Simulation summary

Task: estimate the r2SCAN+rVV10, quasi-harmonic to first order result for Ge1 N1 Sc2 in P6$_{3}$/mmc, No. 194.
Answer: average linear CTE at 300 K (r2SCAN) 9.4 ppm/°C, r²SCAN mean coefficient of linear thermal expansion (CLTE) between 300 and 1000 K 10.5 ppm/°C, thermodynamic Gruneisen parameter γ$_{th}$ at T = 300 K from the r2SCAN meta-GGA 1.59, thermal pressure coefficient αK_T at 300 K calculated with r²SCAN 3.67 MPa/K, α$_{a}$ (300 K, r2SCAN) 11.3 ppm/°C and axial thermal expansivity along b at T = 300 K from r²SCAN 11.3 ppm/°C

Q: What does r2SCAN, quasi-harmonic to first order give for hafnium lead carbide MAX phase?
A: The average linear CTE at 300 K (r2SCAN) is 7.4 ppm/°C, the r²SCAN mean coefficient of linear thermal expansion (CLTE) between 300 and 1000 K is 7.9 ppm/°C, the thermodynamic Gruneisen parameter γ$_{th}$ at T = 300 K from the r2SCAN meta-GGA is 1.44 and the thermal pressure coefficient αK_T at 300 K calculated with r²SCAN is 2.92 MPa/K.
In the lab, it shows a linear thermal expansion coefficient of 8.3 10⁻⁶/K (211 MAX phase, polycrystal, dilatometry).

Task: estimate the r2SCAN, quasi-harmonic to first order result for Nd3PS3 in R3c.
Answer: average linear CTE at 300 K (r2SCAN) 13.4 ppm/°C, r²SCAN mean coefficient of linear thermal expansion (CLTE) between 300 and 1000 K 13.9 ppm/°C, thermodynamic Gruneisen parameter γ$_{th}$ at T = 300 K from the r2SCAN meta-GGA 1.842 and thermal pressure coefficient αK_T at 300 K calculated with r²SCAN 3.08 MPa/K